{"formula": "orthorhombic Y4AlTe3", "sg": "Cmmm", "xc": "r2SCAN+rVV10", "C11 [GPa]": 106, "C12 [GPa]": 16.3, "C13 [GPa]": 67.1, "C22 [GPa]": 140, "C23 [GPa]": 20.9, "C33 [GPa]": 86.8}
{"formula": "orthorhombic ordered Zn2Ga0.5Al0.5", "sg": "Pmmm", "xc": "HSE", "remark": "doubtful: it includes the strain energy of another functional's geometry", "formation enthalpy [eV per atom]": 0.05}
{"formula": "tetragonal Ag2CuTeSe4", "sg": "I-4", "xc": "r2SCAN+rVV10", "maximum ρλ over the transport axes [×10⁻¹⁶ Ω m²]": 65.1}
{"formula": "(10-11)-oriented rhombohedral BaSr2V2O8 surface", "sg": "R-3m", "case": "half a layer of Ba termination above Sr, from the bulk band edges", "xc": "r²SCAN", "CBM depth below vacuum [eV]": 0.84}
{"formula": "triclinic SiGe3N4O2", "sg": "P1", "case": "(001)-plane biaxial strain: +4.5%", "xc": "r2SCAN+rVV10", "electron effective mass m* [m_0]": 0.34}
{"formula": "ML MoS2/Ru(10-11) interface", "xc": "r2SCAN+rVV10", "unrelaxed interfacial cleavage energy [J/m2]": 1.873, "interfacial spacing [Å]": 1.993, "WF of the contact [eV]": 5.055, "change in vacuum level upon adsorption of the 2D material [eV]": -0.040}
{"formula": "Zn(C2NF3)2(AsF6)2", "sg": "P21/c", "xc": "r2SCAN+rVV10", "occupation n_4p per As atom": 0.9, "As 4p-band center vs. VBM (occupied states) [eV]": -4.67, "occupation n_2p per N atom": 3.6, "N 2p-band center vs. VBM (occupied states) [eV]": -2.28, "occupation n_2p per F atom": 5.5, "F 2p-band center vs. VBM (occupied states) [eV]": -2.28}
{"formula": "(0001)-oriented hexagonal BaCdPF surface", "sg": "P63mc", "xc": "r²SCAN", "remark": "may be polar", "E_surf [J/m2]": 0.40}